First-principles data

| formula | method | result |
|---|---|---|
| 2D heterostructure ZrS₂/CdPSe₃ | r2SCAN+rVV10 with HSE06 band edges | conduction band offset (ZrS₂ relative to CdPSe₃) -1.11 eV |
| AlOCl on In2Se3-tet | r2SCAN+rVV10 with HSE06 band edges | conduction band offset (AlOCl relative to In₂Se₃-tet) 2.59 eV |
| ZrS3 on antimonene | r2SCAN+rVV10 with HSE06 band edges | conduction band offset (ZrS₃ relative to antimonene) -1.08 eV |